First-principles data

PET-MAD corrected by r2SCAN, by classical dynamics gives CsPb4LaF12 [C2] (element: F, temperature: 800, vacancies: 0) a base-10 logarithm of the fluorine tracer diffusion coefficient (or its upper limit) in the pristine crystal at 800 K from molecular dynamics using a DFT-corrected interatomic potential of -4.83 cm²/s, a log F-ion conductivity (or upper bound) of the defect-free crystal at 800 K of 0.32 log₁₀ of S/cm and an activation energy of fluorine self-diffusion in the defect-free crystal from molecular dynamics with a DFT-corrected interatomic potential of 0.25 eV.

PET-MAD corrected by r2SCAN, by classical dynamics predicts that Ba3 Cs1 F11 Pb2 [Cm] (element: F, temperature: 800, vacancies: 0) has a base-10 logarithm of the fluorine tracer diffusion coefficient (or its upper limit) in the pristine crystal at 800 K from molecular dynamics using a DFT-corrected interatomic potential of -5.09 cm²/s, a log F-ion conductivity (or upper bound) of the defect-free crystal at 800 K of -0.17 log₁₀ of S/cm and an activation energy of fluorine self-diffusion in the defect-free crystal from molecular dynamics with a DFT-corrected interatomic potential of 0.36 eV.